MgO3V in No. 2, temperature: 600; Boltzmann equation in r2SCAN+U; mean fractional linewidth ⟨Γ/ω⟩ at T = 600 K from the r2SCAN+U phonon Boltzmann equation 3.96 %; κC/(κP + κC) at T = 600 K (r2SCAN+U phonon BTE) 14.75 %